Pb2NaCsI6 (R3, no. 146)
functional: r2SCAN+rVV10
energy above hull: 62 meV/atom
cohesive energy: 2.73 eV/atom
density: 4.90 g/cm³
formation energy with spin-orbit coupling: -0.993 eV/atom

Im-3m Na(110) on R-3m PdCoO2(01-15), fit 3
functional: r2SCAN+rVV10
work of separation: 1.94 J/m²
shortest distance across: 2.11 Å
contact potential: -2.87 eV

ScMnGe (P4/nmm), (001) surface, 20.2 Å film
functional: PBEsol+DMFT
largest lasting moment of a d shell in the paramagnet: 2.287 μB
largest instantaneous moment of a d shell: 2.821 μB

cubic BN, complex of substitutional silicon on the boron site and a boron monovacancy
functional: hybrid DFT (HSE06)
remark: another spin is within 0.1 eV
net spin moment (charge +1): 3 μB

Au(111)/SrTe(100)
functional: r2SCAN+rVV10 with HSE06 band edges
remark: this method failed a lab check: a barrier's change between two metals on one substrate
electron barrier: 0.975 eV
hole barrier: 1.22 eV

Ga3Ba2Ge5 (P-4m2, no. 115)
functional: DFT (r2SCAN)
interband ε2 (3 eV): 18
interband ε2 (5 eV): 6.4

AgCSO3F3 (R-3, no. 148), holes
functional: r2SCAN + SOC
Seebeck coefficient at 300 K (doping 1e+18 per cm³): 686 μV/K
Seebeck coefficient at 300 K (doping 1e+19 per cm³): 488 μV/K
Seebeck coefficient at 300 K (doping 1e+20 per cm³): 290 μV/K
Seebeck coefficient at 300 K (doping 1e+21 per cm³): 102 μV/K

Zn4Zr9O3 (P63/mmc, no. 194)
functional: DFT (r2SCAN)
magnetisation: 0.070 T
spin polarisation at Fermi level: -15 %

PdRuYSi2 (I-4m2, no. 119)
functional: DFT (r2SCAN)
states at the Fermi level per eV per atom of its element (Y 4d): 0.71
states at the Fermi level per eV per atom of its element (Ru 4d): 0.69
states at the Fermi level per eV per atom of its element (Pd 4d): 0.20
states at the Fermi level per eV per atom of its element (Si 3p): 0.25

CoY7Cl12 (R-3, no. 148)
functional: DFT (r2SCAN)
r2SCAN gap without the coupling: 0.40 eV

NaH2PO4·2H2O (P212121, no. 19)
functional: DFT (r2SCAN)
rms displacement at 298 K (Na, a): 0.145 Å
rms displacement at 298 K (Na, b): 0.139 Å
rms displacement at 298 K (Na, c): 0.135 Å
rms displacement at 298 K (H, a): 0.198 Å
rms displacement at 298 K (H, b): 0.189 Å
rms displacement at 298 K (H, c): 0.186 Å

SnCa2O2S2 (C2/m, no. 12)
functional: DFT (r2SCAN)
field gradient Vzz (Ca): 3.33 ×10²¹ V/m²
field gradient's asymmetry (Ca): 0.43
quadrupole coupling size (Ca): 3.28 MHz
highest NQR line (Ca): 0.690 MHz
field gradient Vzz (Sn): -20.7 ×10²¹ V/m²
field gradient's asymmetry (Sn): 0.04